First-principles data

At the DFT (LDA) level, W (space group Fd-3m) (+2.25% biaxial strain in the (001) plane) shows a DOS near EF (about ±0.2 eV) of 1.184 states/eV per atom, a strain energy per atom of 7.320 meV atom⁻¹ and a direction-averaged in-plane stress σip (positive for tension) of 3.750 GPa.